Simulation summary

At the PET-MAD-S 1.6 (machine-learned potential) level, MgZrN2 [P3m1] shows an enthalpy of formation of -1.55 eV/atom.

At the r2SCAN + SOC level, orthorhombic Ni1 Pt5 [Cmmm] shows a μ₀M_spin of 0.26 T.

At the r2SCAN+rVV10 with HSE06 band edges level, In(101)/SrO-ended SrTiO3(001) (cubic perovskite type) shows an n-type barrier height of 0.367 eV.

According to r2SCAN+rVV10, Cs2LiScBi2 [Ibam] has an enthalpy of formation of -0.75 eV/atom.

At the HSE level, tetragonal ordered In0.25Ga0.5Al0.25As [I-4] shows a mean atomic volume of 24.1 Å^3/atom.

At the r²SCAN level, trigonal Al1 Ge1 P1 [P3m1] shows a calculated E_gap of 1.01 eV.

According to r2SCAN+rVV10, P63/mmc Ti(10-10) on Fm-3m TaC(100) has a separation work of 3.67 J m⁻², a d_min (film–substrate) of 2.09 Å and a ΔΦ (Ti relative to TaC) of 0.302 eV.

According to r²SCAN, Ir4Al [I4/m] has an enthalpy of formation of -0.33 eV/atom.

According to r2SCAN + SOC, Sr2PbSnSe4 [P2/m] has a r2SCAN+SOC band gap of 1.29 eV.

At the GW (G0W0 from r2SCAN) level, monoclinic In2 O7 Ti2 [C2/m] shows a calculated E_gap of 5.22 eV.

According to rVV10, orthorhombic Ta3 Ti1 [Immm] (at 8 GPa) has a mean atomic volume of 17.6 Å^3/atom.

According to r2SCAN+rVV10, the Nb2CS2/single-layer InSe junction has an ideal work of separation (unrelaxed) of 0.257 J m⁻², a vertical distance between the monolayer and the surface of 3.312 Å, a contact work function of 5.879 eV and a vacuum level change (sheet-covered minus bare surface) of -0.243 eV.

At the HSE level, N on O's site in BaBPO5 [P3221] (site 6c at 0.14 0.32 0.96) shows a (-1/0) thermodynamic transition level above the valence band edge of 2.27 eV and a (-1/0) thermodynamic transition level below the conduction band edge of 5.26 eV.

At the r²SCAN level, orthorhombic Ca1 Ni1 Si2 [Cmcm] shows a phonon energy at 50% accumulation of the 77 K electrical resistivity of 14 meV.

According to r²SCAN, a (100) slab of tetragonal Se1 Zr3 [I-4] (thickness t = 11.0 Å) has an E_vac − E_F of 3.20 eV.

At the r²SCAN level, orthorhombic Ca1 In4 Rh1 [Pmma] shows a bulk modulus of 68 GPa.

At the HSE level, a (010) slab of monoclinic ordered PbS0.4Se0.2Te0.4 [C2/m] (thickness t = 6.5 Å) shows a calculated minimum direct band gap of 0.794 eV.

At the r2SCAN + SOC level, p-type carriers in monoclinic niobium oxydiiodide [C2] (remark: The undoped crystal's own electrons and holes change the coefficient by 10 μV/K or more up to 10¹⁹ per cm³ at 900 K, and the second set's often at heavier doping and lower temperature too. Those values, of which some even have their sign reversed, hang on the gap, and on giving electrons and holes the same relaxation time. r2SCAN usually makes a gap too narrow. HSE06 gives these bands a gap of 1.61 eV) shows a thermopower at 900 K for a doping level of 1e+18 cm⁻³ of -69 uV/K, a thermopower at 900 K for a doping level of 1e+19 cm⁻³ of 533 uV/K, a thermopower at 900 K for a doping level of 1e+20 cm⁻³ of 374 uV/K and a thermopower at 900 K for a doping level of 1e+21 cm⁻³ of 176 uV/K.

According to HSE, amorphous Ge–S (20 at.% Ge and 80 at.% S) (remark: a learned potential made the glass) has a calculated gap without tail states of 3.224 eV.

According to r²SCAN, orthorhombic Ag2 Al5 La1 [Immm] has an unscreened plasma frequency of 4.32 eV, an rms Fermi velocity ⟨v_F²⟩^(1/2) of 6.58 ×10⁵ m/s, a ρλ of 18.7 ×10⁻¹⁶ Ω m², a minimum plasma frequency of 3.62 eV, a maximum Drude plasma frequency of 4.99 eV and a ρλ product along the best axis of 15.0 ×10⁻¹⁶ Ω m².

At the r²SCAN level, tetragonal Ni5 Sb1 Zr1 [P4/mmm] shows a ρ × λ (worst axis) of 45.8 ×10⁻¹⁶ Ω m².

According to r²SCAN, cubic Sr1 W3 [Pm-3n] has a mean atomic volume of 18.9 Å^3/atom.

According to r²SCAN, tetragonal As1 La8 Sn5 [I-4] has an elastic constant C11 of 98.5 GPa, an elastic constant C12 of 30.1 GPa, an elastic constant C13 of 26.2 GPa, an elastic constant C33 of 86.3 GPa, an elastic constant C44 of 21.8 GPa and an elastic constant C66 of 25.2 GPa.

At the r2SCAN+rVV10 level, amorphous Ge24Sn11Se38Te27 (remark: a learned potential made the glass) shows a harmonic c_V at 500 K of 0.259 J/(g K) and a harmonic c_V at 600 K of 0.260 J/(g K).

According to r2SCAN+U, monoclinic Co1 O4 Sr2 [P21/c] has an electron DOS effective mass of 18 m0, a N_c at 300 K of 1.9e+21 per cm³, an energy difference from the first conduction band to the next with the same spin of 0.00 eV, an effective hole mass of 22 m0, a hole density-of-states effective mass of 12 m0 and an effective DOS N_v (T = 300 K) of 1e+21 per cm³.

According to r²SCAN, recoil-free γ-ray resonance absorption by tin-119 in tetragonal Mn1 Pt12 Sn3 [P4/mmm] has an average isomer shift relative to CaSnO3 or SnO2 of 1.42 mm/s.

At the r2SCAN+U level, La2MgVO6 [P21/c] shows a distance to the convex hull of 0.0 meV atom⁻¹ and a mass density of 6.21 g/cc.

At the r2SCAN with HSE06 band edges level, the crystalline Hf3WN4/a-ZrO2 interface, with 4.5 interfacial O atoms per nm² (remark: a learned potential made the glass; doubtful) shows a p-type barrier height of 3.828 eV.

At the r2SCAN+D4 level, a (11-20) slab of rhombohedral Al1 As4 B1 Ga2 [R3m] (thickness t = 9.6 Å) shows a surface ionisation energy of 5.20 eV.

According to HSE, orthorhombic As1 Cd1 P1 Sn1 [I212121] has a calculated E_gap of 0.75 eV.

According to r²SCAN, tetragonal B2 Ir5 Sc2 Si1 [P4/mbm] has an elastic constant C11 of 450 GPa, an elastic constant C12 of 182 GPa, an elastic constant C13 of 177 GPa, an elastic constant C33 of 415 GPa, an elastic constant C44 of 127 GPa and an elastic constant C66 of 167 GPa.

According to HSE, Sr 3d5/2 core electrons in monoclinic Ge3 O8 Sr2 [C2/m] has a core-level-to-VBM binding energy difference of 129.07 eV.